Q: What does HSE give for Mo on La's site in amorphous La2O3 (mean over sites) (remark: this method missed its lab check; a learned potential made the glass)?
A: The ε_vert(+3→+2) − E_VBM is 3.49 eV, the vertical CTL (+3 → +2) depth from the CBM is 1.29 eV, the ε_vert(+2→+3) − E_VBM is 1.21 eV, the vertical CTL (+2 → +3) depth from the CBM is 3.57 eV, the ε_vert(+2→+1) − E_VBM is 4.01 eV and the vertical CTL (+2 → +1) depth from the CBM is 0.78 eV.

Task: estimate the HSE result for Ga incorporated on the Hf site (GaHf) in non-crystalline O-Hf (33.3 at.% Hf, balance O) (site average) (remark: this method missed its lab check; a learned potential made the glass).
Answer: ε_vert(-3→-2) − E_VBM 2.20 eV and vertical CTL (-3 → -2) depth from the CBM 3.42 eV

Task: estimate the HSE result for interstitial Na in amorphous Y2O3 (mean over sites) (remark: this method missed its lab check; a learned potential made the glass; only 2 of 6 sites gave a value).
Answer: ε_vert(0→+1) − E_VBM 3.42 eV and vertical CTL (0 → +1) depth from the CBM 1.66 eV

Q: What does HSE give for the H interstitial (Hᵢ) in non-crystalline O-Te (33.3 at.% Te, balance O) (site average) (remark: this method missed its lab check; a learned potential made the glass; only 3 of 6 sites gave a value)?
A: The ε_vert(-1→0) − E_VBM is 0.79 eV and the vertical CTL (-1 → 0) depth from the CBM is 3.10 eV.

Q: What does HSE give for C incorporated on the N site (CN) in non-crystalline Al-O-N (42.9 at.% O and 14.3 at.% N, balance Al) (site average) (remark: this method missed its lab check in oxides; a learned potential made the glass)?
A: The ε_vert(+2→+1) − E_VBM is 2.83 eV, the vertical CTL (+2 → +1) depth from the CBM is 1.74 eV, the ε_vert(0→-1) − E_VBM is 3.54 eV, the vertical CTL (0 → -1) depth from the CBM is 1.03 eV, the ε_vert(-1→0) − E_VBM is 0.77 eV and the vertical CTL (-1 → 0) depth from the CBM is 3.80 eV.

Q: What does HSE give for interstitial Cl in amorphous AlN (mean over sites) (remark: this method missed its lab check in oxides; a learned potential made the glass; only 2 of 6 sites gave a value)?
A: The ε_vert(+1→0) − E_VBM is 3.62 eV and the vertical CTL (+1 → 0) depth from the CBM is -0.11 eV.

Task: estimate the HSE result for Sn incorporated on the Ga site (SnGa) in non-crystalline O-Ga (40 at.% Ga, balance O) (site average) (remark: this method missed its lab check; a learned potential made the glass; often inside a band).
Answer: ε_vert(0→-1) − E_VBM 3.97 eV and vertical CTL (0 → -1) depth from the CBM -0.26 eV

Task: estimate the HSE result for Ru incorporated on the Hf site (RuHf) in non-crystalline O-Hf-Si-N (18.2 at.% Hf, 18.2 at.% Si and 18.2 at.% N, balance O) (site average) (remark: this method missed its lab check in oxides; a learned potential made the glass).
Answer: ε_vert(+1→0) − E_VBM 1.71 eV, vertical CTL (+1 → 0) depth from the CBM 2.69 eV, ε_vert(0→-1) − E_VBM 2.78 eV, vertical CTL (0 → -1) depth from the CBM 1.61 eV, ε_vert(-1→0) − E_VBM 0.91 eV and vertical CTL (-1 → 0) depth from the CBM 3.47 eV

Q: What does HSE give for P incorporated on the Ta site (PTa) in non-crystalline O-Ta (28.6 at.% Ta, balance O) (site average) (remark: this method missed its lab check; a learned potential made the glass; only 3 of 6 sites gave a value)?
A: The ε_vert(+1→0) − E_VBM is 2.78 eV and the vertical CTL (+1 → 0) depth from the CBM is 2.12 eV.

Task: estimate the HSE result for the Cl interstitial (Clᵢ) in non-crystalline O-Sc (40 at.% Sc, balance O) (site average) (remark: this method missed its lab check; a learned potential made the glass; only 1 of 6 sites gave a value).
Answer: ε_vert(0→+1) − E_VBM -0.26 eV and vertical CTL (0 → +1) depth from the CBM 5.92 eV

Q: What does HSE give for W incorporated on the Ti site (WTi) in non-crystalline O-Ti (33.3 at.% Ti, balance O) (site average) (remark: this method missed its lab check; a learned potential made the glass; only 3 of 6 sites gave a value)?
A: The ε_vert(+2→+1) − E_VBM is 4.05 eV and the vertical CTL (+2 → +1) depth from the CBM is 0.19 eV.

Q: What does HSE give for Pb on Ga's site in amorphous InGaZnO4 (mean over sites) (remark: this method missed its lab check; a learned potential made the glass; only 1 of 6 sites gave a value)?
A: The ε_vert(+1→0) − E_VBM is 3.06 eV and the vertical CTL (+1 → 0) depth from the CBM is -0.28 eV.